Simulation summary

| compound | space group | functional | result |
|---|---|---|---|
| Ruddlesden-Popper O₄Sr₂Ti | - | r²SCAN+SOC | volume of the conventional unit cell (14 atoms) 190.3 Å³ |
| NbNiSi | F4̄3m | LDA | volume of the conventional unit cell 172.6 Å³; number of atoms in the cell 12 |
| B₂Ga₃InSb₆ | P3m1 | PET-OMAD-S (machine-learned potential) | volume of the conventional unit cell 306.3 Å³; number of atoms in the cell 12 |
| N₃Sc₂Y | P3̄m1 | r²SCANh | volume of the conventional unit cell (6 atoms) 74.46 Å³ |